DFT results

Ca2VO3 (P-3m1, #164) by DFT-r2SCAN → total magnetic moment 0.00 μB per formula unit
InSbS (P3m1, #156) by r2SCAN+rVV10 → net magnetic moment per formula unit 0.00 μB
La3IrO7 (Cmcm) by DFT (LDA) (remark: other calculations of this phase find no net moment) → magnetic moment per formula unit 1.50 μB
full-Heusler VMn2Al by DFT (LDA) (remark: doubtful) → net magnetic moment 1.98 μB/formula unit
Sr3Fe3W2O12 (C2) by r2SCAN+U → total magnetic moment per formula unit 0.00 μB
ZrTaCuGeSi2Se (P4/nmm, #129) by DFT-r2SCAN → total spin moment per formula unit 0.00 μB
KTcCl5 (P-1, #2) by r2SCAN+rVV10 → total spin moment 0.00 μB/formula unit
MnAlBSnO6 (R3, #146) by DFT (LDA) (remark: another spin order may be lower) → net moment 5.0 μB per formula unit
Sr2PtZnGe2 (P-6m2) by DFT-PBEsol → magnetic moment per formula unit 0.00 μB
Cr2Ga3Si (Cmce) by DFT-r2SCAN → magnetic moment per formula unit 0.40 μB
Sr2NbO4 (I4/mmm) by r2SCAN+rVV10 → net moment 0.00 μB/formula unit
Y2Rh3Pt3B4 (P6/mmm, #191) by DFT-r2SCAN → total magnetic moment 0.00 μB/formula unit
BiOsO4 (C2/c, #15) by DFT-r2SCAN → magnetic moment 0.00 μB/formula unit
Ba2PtAl (R3m, #160) by DFT-PBEsol → net magnetic moment 0.00 μB/formula unit
CuMgMnPtSe4 (P4/nmm, #129) by r2SCAN+rVV10 → net moment per formula unit 0.00 μB
Ho4OsZn3 (Cmmm, #65) by DFT-r2SCAN (remark: 4f moments left out) → net magnetic moment 0.00 μB/formula unit
CoB2PbO6 (R-3, #148) by HLE16 (remark: another spin order may be lower) → net moment per formula unit 3.0 μB
CoHfF6 (Fm-3m, #225) by r2SCAN+rVV10 (remark: other calculations of this phase find no net moment) → total magnetic moment 3.00 μB/formula unit
TiMn2B4 (Immm, #71) by DFT-PBEsol → total magnetic moment per formula unit 3.74 μB
InAlO3 (R3c, #161) by DFT-HSE06 → magnetic moment 0.00 μB per formula unit
WCl4 (C2/m) by AM05 → net moment 0.00 μB/formula unit
Ba4Tc3O10 (I4/mmm, #139) by DFT-r2SCAN → net moment 0.00 μB per formula unit
Sc2TiN (Immm) by DFT-r2SCAN → magnetic moment per formula unit 0.00 μB
silver pyrosulfate (Ag2S2O7) (C2/c, #15) by r2SCAN+rVV10 → total spin moment 0.00 μB/formula unit